Simulation summary

1. Bi2Ge2Se7 (C2/m): MACE-MPA-0 (machine-learned potential) cell volume 692.5 Å³, number of formula units Z 2
2. Sc3PtAu2Si2Sb (Imm2): r²SCAN cell volume (18 atoms) 362.7 Å³
3. thallium dysprosium telluride (TlDyTe4) (P4/nbm): r2SCAN+rVV10 cell volume 392.9 Å³, number of atoms in the cell 12, volume per atom 32.74 Å³
4. CuNi2GeO6 (R3): GGA-PBEsol (remark: doubtful) cell volume (hexagonal axes) 277.6 Å³, number of formula units Z 3
5. Mn8Pd15Ge8H (F-43m): r²SCAN cell volume (128 atoms) 1874 Å³, volume per atom 14.64 Å³
6. antiperovskite Fe3RhN: GGA-PBEsol cell volume (Z = 1) 53.95 Å³
7. Na2AlSi3ON5 (P31): r²SCAN cell volume (Z = 3) 385.2 Å³
8. ScGaSi2O7 (C2): SevenNet-l3i5 (machine-learned potential) cell volume 245.8 Å³, number of formula units Z 2
9. K2PbPCl (Cmmm): PW91 (remark: doubtful: the k-mesh, or the interpolation on it, may be too coarse) cell volume (Z = 2) 346.0 Å³
10. LaOH (R-3m): r²SCAN cell volume (hexagonal axes, 18 atoms) 283.1 Å³
11. Pb2Ge2SeSTe2 (Pm): r²SCAN (remark: doubtful: the cells may differ in a second way, such as a distortion that only some of them made, so their differences needn't come from the stated change) cell volume 232.2 Å³, number of formula units Z 1
12. tantalum hafnium niobium silicide (TaHf2NbSi4) (Pmmm): GGA-PBE cell volume (8 atoms) 133.3 Å³
13. nickel chromium selenide (Ni2Cr2Se5) (C2/m): r2SCAN+rVV10 cell volume (36 atoms) 648.0 Å³
14. iron rhenium nitride (FeReN2) (P6_3/mmc): r²SCAN cell volume (Z = 2) 76.96 Å³
15. CH4N3Rb (Pnma): r2SCAN+rVV10 cell volume 355.0 Å³, number of atoms in the cell 36
16. Fr2TaTe3O12 (R-3m): r²SCAN cell volume (hexagonal axes, Z = 3) 841.9 Å³
17. manganese iron nitride (MnFe2N) (C222_1): r²SCAN cell volume (16 atoms) 174.1 Å³
18. lead hafnium tin oxide (Pb2HfSnO6) (I4/m): MACE-MPA-0 (machine-learned potential) cell volume (Z = 2) 281.1 Å³
19. Sc4CuZnAl2 intermetallic (R-3m): r²SCAN cell volume (hexagonal axes, 24 atoms) 449.0 Å³, volume per atom 18.71 Å³
20. Pd5Zn (C2/m): MACE-MPA-0 (machine-learned potential) cell volume 182.6 Å³, number of formula units Z 2, volume per atom 15.22 Å³
21. copper gold tantalum telluride (CuAu2TaTe4) (I222): r2SCAN+rVV10 cell volume (Z = 2) 455.4 Å³
22. NaInSnF6 (P312): HSE cell volume 171.1 Å³, number of atoms in the cell 9
23. OsAl2 (I4/mmm): PET-OMAD-S (machine-learned potential) cell volume 82.70 Å³, number of atoms in the cell 6, volume per atom 13.78 Å³
24. ordered GaP0.4As0.6 (I-4m2): LDA cell volume 423.5 Å³, number of atoms in the cell 20
25. WMoAgAl5 (P4/mmm): r²SCAN cell volume (8 atoms) 122.2 Å³
26. Mn2Ni intermetallic (Pnma): r²SCAN cell volume 155.2 Å³, number of formula units Z 4
27. lithium lead tantalum oxide (Li2PbTa2O7) (I4/mmm): GGA-PBE cell volume (24 atoms) 294.5 Å³
28. yttrium niobium vanadium germanide (Y2Nb3VGe4) (C222): GGA-PBEsol cell volume (20 atoms) 369.8 Å³
29. sodium bismuth oxide (NaBiO2) (C2/c): GGA-PBE cell volume 258.4 Å³, number of formula units Z 4, volume per atom 16.15 Å³
30. Hf3Zr3RhBi2 intermetallic (P-62m): r²SCAN cell volume 199.8 Å³, number of formula units Z 1
31. cubic HfV2O7 (Pa-3): r²SCAN cell volume (Z = 4) 698.8 Å³
32. InGa3As3Sb (Cm): SevenNet-l3i5+D3(BJ) (machine-learned potential) cell volume 409.9 Å³, number of formula units Z 2